Simulation summary

At the r²SCAN level, YTiB4 (Pbam) shows a cell volume (Z = 4) of 254.4 Å³.
At the r²SCAN level, anti-Ruddlesden–Popper Ca4As2O shows a cell volume of 316.3 Å³ and a number of formula units Z of 2.
At the r²SCAN level, Sc2Se3 (Fddd) shows a cell volume of 1940 Å³, a number of formula units Z of 16 and a volume per atom of 24.25 Å³.
At the GGA-PBE level, hexagonal close-packed Re shows a cell volume of 29.86 Å³ and a number of atoms in the cell of 2.